Simulation summary

Task: estimate the LDA result for Nb4N4SO3 (P1).
Answer: unit-cell volume (Z = 1) 134.3 Å³

Task: estimate the AM05 result for cubic Mg2Ge.
Answer: unit-cell volume (12 atoms) 258.5 Å³

Task: estimate the PBEsol result for Ba2 S3 Sr1 (#71).
Answer: unit-cell volume 361.8 Å³ and number of formula units Z 2

Q: What does r²SCAN give for RbMnFeS3 (C2/m)?
A: The unit-cell volume (Z = 4) is 600.5 Å³.

Task: estimate the HSE06 result for SnTcO4 (I41md).
Answer: unit-cell volume 276.0 Å³, number of formula units Z 4 and volume per atom 11.50 Å³

Q: What does r²SCAN give for La8CoRh2Pd (P2/m)?
A: The unit-cell volume is 385.4 Å³ and the number of formula units Z is 1.

Task: estimate the PBEsol result for Ta4VPd (Amm2).
Answer: unit-cell volume 196.0 Å³ and number of atoms in the cell 12

Q: What does PET-MAD-S 1.6 (machine-learned potential) give for Zr6RuInSi (P-6)?
A: The unit-cell volume is 189.9 Å³ and the number of formula units Z is 1.